* Pnma Sb2Se3(100) deposited on Ia-3 La2O3(110): r2SCAN+rVV10 work of separation W_sep 0.606 J/m^2, shortest interatomic distance across the interface 1.99 angstrom, interface dipole Δ 1.92 eV
* LaY(BO3)2 (R-3): PBEsol, at the ground state's structure estimated depth of the Ce³⁺ 5d level below the conduction band edge 0.92 eV
* C5H5N9O6 (P-1): r2SCAN+rVV10 2p orbital population per C atom (occupied states) 2.4, C 2p-band center vs. VBM (occupied states) -4.61 eV, 1s orbital population per H atom (occupied states) 0.5, H 1s-band center vs. VBM (occupied states) -6.57 eV, 2p orbital population per O atom (occupied states) 4.4, O 2p-band center vs. VBM (occupied states) -2.93 eV
* KAgTe (P6_3/mmc): HSE06 computed smallest direct gap 1.42 eV